Simulation summary

compound, space group, method, optical absorption edge at 1 μm⁻¹ (direct transitions only) [eV], theoretical E_onset − E_g [eV], optical absorption edge at 10 μm⁻¹ (direct transitions only) [eV], direct absorption coefficient at 589 nm [per μm], maximum theoretical PV efficiency for a 0.5-micrometer-thick absorber (direct absorption only) [%]
C17H20F2N4O3S, P1, r2SCAN+rVV10 shifted to the HSE06 gap, 4.62, 0.40, 5.54, 0.00, 0.0
CaZrO3, Cmcm, r2SCAN shifted to the HSE06 gap, 5.27, 0.72, 5.61, 0.00, 0.0
C16H12N6O2, P21/c, r2SCAN+rVV10 shifted to the HSE06 gap, 4.58, 0.29, 4.65, 0.00, 0.0
NiAl2GeO6, R3, r2SCAN+U shifted to the HSE06 gap, 5.56, 0.09, 6.14, 0.00, 0.0
C18H15NO3, P-1, r2SCAN+rVV10 shifted to the HSE06 gap, 3.46, 0.10, 3.62, 0.00, 1.5
C8H12F6N4O6S2Zn, P-1, r2SCAN+rVV10 shifted to the HSE06 gap, 6.60, 0.35, 7.33, 0.00, 0.0
Fr3IF2, Immm, r2SCAN+rVV10 shifted to the HSE06 gap, 4.82, 0.09, 5.80, 0.00, 0.0
C6H5FN2O4, Pc, r2SCAN+rVV10 shifted to the HSE06 gap, 4.66, 0.04, 4.66, 0.00, 0.0
Cs2SrThO4, P2/m, r2SCAN shifted to the HSE06 gap, 4.30, 0.60, 5.74, 0.00, 0.0
SrAg2PbCl6, R-3, r2SCAN+rVV10 shifted to the HSE06 gap, 4.84, 0.33, 4.90, 0.00, 0.0
BaNb2O6, Pmma, r2SCAN shifted to the HSE06 gap, 3.91, 0.64, 4.23, 0.00, 0.1
Na2LaBiO4, P2/m, r2SCAN shifted to the HSE06 gap, 3.29, 0.54, 4.56, 0.00, 1.8